Computed values

LaPd2Zn9 (space group I4_1/amd)
functional: r²SCAN
mean atoms-in-molecules (AIM) basin volume for La: 22.6 Å3
mean atoms-in-molecules (AIM) basin volume for Pd: 18.9 Å3
mean atoms-in-molecules (AIM) basin volume for Zn: 14.7 Å3

La3MnInS7 (space group P6_3)
functional: r²SCAN
mean atoms-in-molecules (AIM) basin volume for La: 21.0 Å3
mean atoms-in-molecules (AIM) basin volume for Mn: 11.2 Å3
mean atoms-in-molecules (AIM) basin volume for In: 17.3 Å3
mean atoms-in-molecules (AIM) basin volume for S: 27.9 Å3

Bi2W3O10(TeO3)2 (space group C2/c)
functional: r²SCAN
mean atoms-in-molecules (AIM) basin volume for Bi: 17.1 Å3
mean atoms-in-molecules (AIM) basin volume for W: 9.0 Å3
mean atoms-in-molecules (AIM) basin volume for Te: 18.9 Å3
mean atoms-in-molecules (AIM) basin volume for O: 13.8 Å3

Ti4Mo2In3C3 (space group C2/c)
functional: r²SCAN
mean atoms-in-molecules (AIM) basin volume for Ti: 10.0 Å3
mean atoms-in-molecules (AIM) basin volume for Mo: 15.5 Å3
mean atoms-in-molecules (AIM) basin volume for In: 23.3 Å3
mean atoms-in-molecules (AIM) basin volume for C: 11.8 Å3

Na2AgCrCl6 (space group P2_1/c)
functional: r2SCAN+U
mean atoms-in-molecules (AIM) basin volume for Na: 9.7 Å3
mean atoms-in-molecules (AIM) basin volume for Ag: 19.0 Å3
mean atoms-in-molecules (AIM) basin volume for Cr: 9.3 Å3
mean atoms-in-molecules (AIM) basin volume for Cl: 28.6 Å3

Zr2AtBr5 (space group Amm2)
functional: r2SCAN+rVV10
mean atoms-in-molecules (AIM) basin volume for Zr: 14.3 Å3
mean atoms-in-molecules (AIM) basin volume for At: 48.7 Å3
mean atoms-in-molecules (AIM) basin volume for Br: 37.0 Å3

Sc2RhCuAl4 (space group Amm2)
functional: r²SCAN
mean atoms-in-molecules (AIM) basin volume for Sc: 11.7 Å3
mean atoms-in-molecules (AIM) basin volume for Rh: 32.9 Å3
mean atoms-in-molecules (AIM) basin volume for Cu: 25.5 Å3
mean atoms-in-molecules (AIM) basin volume for Al: 12.8 Å3

GaAm3O6 (space group Cmc2_1)
functional: r²SCAN
mean atoms-in-molecules (AIM) basin volume for Ga: 9.4 Å3
mean atoms-in-molecules (AIM) basin volume for Am: 17.7 Å3
mean atoms-in-molecules (AIM) basin volume for O: 13.9 Å3

CdC2O4·3H2O (space group P-1)
functional: r2SCAN+rVV10
mean atoms-in-molecules (AIM) basin volume for Cd: 14.3 Å3
mean atoms-in-molecules (AIM) basin volume for H: 1.9 Å3
mean atoms-in-molecules (AIM) basin volume for C: 4.7 Å3
mean atoms-in-molecules (AIM) basin volume for O: 16.3 Å3

FeV2O6 (space group P4_2nm)
functional: r2SCAN+U
mean atoms-in-molecules (AIM) basin volume for Fe: 7.4 Å3
mean atoms-in-molecules (AIM) basin volume for V: 6.5 Å3
mean atoms-in-molecules (AIM) basin volume for O: 11.5 Å3

Ba2BiMnO6 (space group Fm-3m)
functional: r2SCAN+U
mean atoms-in-molecules (AIM) basin volume for Ba: 21.6 Å3
mean atoms-in-molecules (AIM) basin volume for Bi: 12.9 Å3
mean atoms-in-molecules (AIM) basin volume for Mn: 7.2 Å3
mean atoms-in-molecules (AIM) basin volume for O: 12.8 Å3

Ca8Mg2Ga (space group C2/m)
functional: r²SCAN
mean atoms-in-molecules (AIM) basin volume for Ca: 21.1 Å3
mean atoms-in-molecules (AIM) basin volume for Mg: 75.0 Å3
mean atoms-in-molecules (AIM) basin volume for Ga: 68.0 Å3